Computed values

According to r2SCAN, the (11-20) surface of rhombohedral LaGaO3 [R-3c] (ending in 2 O over O) has an outward shift δz of outer O atoms with respect to mid-slab of -0.22 Å.
At the r2SCAN level, half-Heusler ThNiSn(110) surface (ThNiSn termination above ThNiSn) shows an outward shift δz of outer Th atoms with respect to mid-slab of -0.04 Å, an outward shift δz of outer Ni atoms with respect to mid-slab of -0.29 Å and an outward shift δz of outer Sn atoms with respect to mid-slab of 0.05 Å.
According to r2SCAN, the (001) surface of ScCo2Si2 [I4/mmm] (ending in half a plane of Sc over Si) has an outward shift δz of outer Sc atoms with respect to mid-slab of -0.47 Å.
At the r2SCAN level, AgSiTeO6(110) surface [No. 15] (Si termination above 2 O (out of TeO2), O, O, Te (out of TeO2) and Ag2O4) shows an outward shift δz of outer Si atoms with respect to mid-slab of -0.59 Å.
According to r2SCAN, BaIn2O4(100) surface [No. 14] (O termination above BaIn) has an outward shift δz of outer O atoms with respect to mid-slab of 0.16 Å.
According to r2SCAN+rVV10, Pb2HgCrO6(001) surface [No. 2] (O termination above PbO) has an outward shift δz of outer O atoms with respect to mid-slab of -0.13 Å.
According to r2SCAN, rhombohedral aluminum carbide(01-15) surface (Al termination above Al and C) has an outward shift δz of outer Al atoms with respect to mid-slab of -0.40 Å.
According to r2SCAN, IrSiTe(001) surface [No. 14] (Te termination above Si) has an outward shift δz of outer Te atoms with respect to mid-slab of 0.08 Å.
At the r2SCAN level, Ti5CN4(011) surface [No. 71] (half a layer of Ti termination above N, Ti, N, Ti and C) shows an outward shift δz of outer Ti atoms with respect to mid-slab of -0.10 Å.
At the r2SCAN+U level, Mg2V3O8(100) surface [No. 12] (Mg termination above 2 O) shows an outward shift δz of outer Mg atoms with respect to mid-slab of -0.69 Å.
According to r2SCAN, Yb2(C2O4)(HPO3)2·4H2O(100) surface [No. 2] (OH (out of OH2) termination above H (out of OH2) and O) has an outward shift δz of outer O atoms with respect to mid-slab of -0.07 Å and an outward shift δz of outer H atoms with respect to mid-slab of -0.25 Å.
According to r2SCAN, Ag2GaAlO4(11-20) surface [No. 164] (Ag2GaAlO4 termination above Ag2GaAlO4) has an outward shift δz of outer Ag atoms with respect to mid-slab of 0.07 Å, an outward shift δz of outer Ga atoms with respect to mid-slab of -0.09 Å and an outward shift δz of outer Al atoms with respect to mid-slab of -0.37 Å.
According to r2SCAN, YPd2Al(10-11) surface [No. 194] (half a layer of Al termination above Y) has an outward shift δz of outer Al atoms with respect to mid-slab of -0.28 Å.
According to r2SCAN, the (001) surface of La2Ru2Ga3 [P-1] (ending in half a plane of Ga over Ru) has an outward shift δz of outer Ga atoms with respect to mid-slab of -0.28 Å.
According to r2SCAN, BaMgSi(100) surface [No. 62] (Ba termination above Mg) (remark: The ionisation energy lies outside the usual range, so it may be wrong) has an outward shift δz of outer Ba atoms with respect to mid-slab of -0.13 Å.
At the r2SCAN+rVV10 level, Mg3ZnSe4(100) surface [No. 215] (half a layer of Mg termination above 2 Se) shows an outward shift δz of outer Mg atoms with respect to mid-slab of -1.33 Å.
At the r2SCAN level, the (001) surface of ScGe2 [Cmcm] (ending in half a plane of ScGe2 over ScGe2) shows an outward shift δz of outer Sc atoms with respect to mid-slab of -0.03 Å.
According to r2SCAN, Y4PdAg2Ga(10-11) surface [No. 166] (half a layer of Pd termination above Y) has an outward shift δz of outer Pd atoms with respect to mid-slab of -0.47 Å.
According to r2SCAN, SmCuSi(10-12) surface [No. 194] (CuSi termination above 2 Sm) has an outward shift δz of outer Cu atoms with respect to mid-slab of -0.20 Å and an outward shift δz of outer Si atoms with respect to mid-slab of -0.20 Å.
According to r2SCAN, the (010) surface of SrLa2IrO6 [P21/c] (ending in O over O and LaO) has an outward shift δz of outer O atoms with respect to mid-slab of -0.46 Å.
According to r2SCAN, Bi6Cr2O15(110) surface [No. 37] (O termination above Cr, O, O, O, Bi, O and Bi) has an outward shift δz of outer O atoms with respect to mid-slab of -0.31 Å.
At the r2SCAN level, Ba2BiTaO6(111) surface [No. 12] (O termination above O and O) shows an outward shift δz of outer O atoms with respect to mid-slab of -0.50 Å.
At the r2SCAN+rVV10 level, SrAgBi(10-12) surface [No. 194] (AgBi termination above 2 Sr) shows an outward shift δz of outer Ag atoms with respect to mid-slab of -0.85 Å and an outward shift δz of outer Bi atoms with respect to mid-slab of 0.06 Å.
At the r2SCAN level, Sr2NbO3N(100) surface [No. 63] (O termination above Sr) shows an outward shift δz of outer O atoms with respect to mid-slab of -0.03 Å.
At the r2SCAN level, Ti2Co6B(111) surface [No. 225] (TiCo3 termination above B) shows an outward shift δz of outer Ti atoms with respect to mid-slab of -0.05 Å and an outward shift δz of outer Co atoms with respect to mid-slab of 0.01 Å.
At the r2SCAN level, the (110) surface of MgF2 [Pbcn] (ending in F over Mg) shows an outward shift δz of outer F atoms with respect to mid-slab of 0.36 Å.